Formula & Symmetry & Theory & Result \\
\hline
Ca2NiCu3 & P63/mmc & DFT-r2SCAN & avg. Bader vol. (Ca) 13.4 Å³; avg. Bader vol. (Ni) 18.4 Å³; avg. Bader vol. (Cu) 18.0 Å³ \\
Br$_{4}$FPu$_{2}$ & R$\bar{3}$m, No. 166 & r²SCAN+rVV10 & Pu-site μ$_{spin}$ magnitude (incl. SOC) 4.51 μB; total spin magnetic moment with spin-orbit coupling 10.73 μB per formula unit \\